{"formula": "BiScO₃", "sg": "Pnma", "xc": "DFT (r2SCAN)", "mean Bader charge (Bi) [e]": 1.88, "mean Bader charge (Sc) [e]": 2.11, "mean Bader charge (O) [e]": -1.33}
{"formula": "Tl₂B₂S₅", "sg": "Cmcm", "xc": "r²SCAN+rVV10", "mean Bader charge (Tl) [e]": 0.63, "mean Bader charge (B) [e]": 1.77, "mean Bader charge (S) [e]": -0.96}
{"formula": "Ni5Al3Si2", "sg": "Cmcm", "xc": "DFT (r2SCAN)", "mean Bader charge (Ni) [e]": -1.26, "mean Bader charge (Al) [e]": 1.92, "mean Bader charge (Si) [e]": 0.27}
{"formula": "AgInBi", "sg": "Immm", "xc": "r²SCAN+rVV10", "mean Bader charge (Ag) [e]": -0.32, "mean Bader charge (In) [e]": 0.27, "mean Bader charge (Bi) [e]": 0.05}
{"formula": "Hf₃Fe₂Ga₄", "sg": "C2/m", "xc": "DFT (r2SCAN)", "mean Bader charge (Hf) [e]": 1.37, "mean Bader charge (Fe) [e]": -0.43, "mean Bader charge (Ga) [e]": -0.82}
{"formula": "CaMn2AsN", "sg": "Cmcm", "xc": "DFT (r2SCAN)", "mean Bader charge (Ca) [e]": 1.47, "mean Bader charge (Mn) [e]": 0.83, "mean Bader charge (As) [e]": -1.44, "mean Bader charge (N) [e]": -1.70}
{"formula": "CuScSnTe3", "sg": "Pnma", "xc": "r²SCAN+rVV10", "mean Bader charge (Cu) [e]": 0.13, "mean Bader charge (Sc) [e]": 1.66, "mean Bader charge (Sn) [e]": 0.82, "mean Bader charge (Te) [e]": -0.87}
{"formula": "NaInThBr₆", "sg": "P3̄1c", "xc": "r²SCAN+rVV10", "mean Bader charge (Na) [e]": 0.87, "mean Bader charge (In) [e]": 0.79, "mean Bader charge (Th) [e]": 2.46, "mean Bader charge (Br) [e]": -0.69}
{"formula": "GdRuB2", "sg": "Pnma", "xc": "DFT (r2SCAN)", "mean Bader charge (Gd) [e]": 1.51, "mean Bader charge (Ru) [e]": -0.35, "mean Bader charge (B) [e]": -0.58}
{"formula": "KCd4Sb3", "sg": "R-3m", "xc": "r²SCAN+rVV10", "mean Bader charge (K) [e]": 0.78, "mean Bader charge (Cd) [e]": 0.36, "mean Bader charge (Sb) [e]": -0.74}
{"formula": "Pt3CuB", "sg": "R-3m", "xc": "DFT (r2SCAN)", "mean Bader charge (Pt) [e]": -0.31, "mean Bader charge (Cu) [e]": 0.41, "mean Bader charge (B) [e]": 0.53}
{"formula": "MgPt₅Zn₂", "sg": "I4/mmm", "xc": "DFT (r2SCAN)", "mean Bader charge (Mg) [e]": 1.66, "mean Bader charge (Pt) [e]": -0.60, "mean Bader charge (Zn) [e]": 0.66}
{"formula": "CaTi₂Ir₂", "sg": "I4/mmm", "xc": "DFT (r2SCAN)", "mean Bader charge (Ca) [e]": 1.41, "mean Bader charge (Ti) [e]": 1.38, "mean Bader charge (Ir) [e]": -2.08}
{"formula": "ReAlGe", "sg": "I4mm", "xc": "DFT (r2SCAN)", "mean Bader charge (Re) [e]": -1.71, "mean Bader charge (Al) [e]": 2.06, "mean Bader charge (Ge) [e]": -0.34}
{"formula": "C14H11LiO4", "sg": "P-1", "xc": "r²SCAN+rVV10", "mean Bader charge (Li) [e]": 0.91, "mean Bader charge (H) [e]": 0.12, "mean Bader charge (C) [e]": 0.21, "mean Bader charge (O) [e]": -1.30}
{"formula": "EuHfO3Cl", "sg": "C2/m", "xc": "DFT (r2SCAN)", "mean Bader charge (Eu) [e]": 2.10, "mean Bader charge (Hf) [e]": 2.70, "mean Bader charge (O) [e]": -1.34, "mean Bader charge (Cl) [e]": -0.76}